| formula | symmetry | method | remark | ΔH_mix relative to Pd3Cu5 (Cmmm) and Pd3Au5 (Cmmm) [meV/atom] |
|---|---|---|---|---|
| orthorhombic Pd3Cu3Au2 | Cmmm, orthorhombic | DFT (PBEsol) | doubtful: the cell and its end members may not have kept one structure | -16.84 |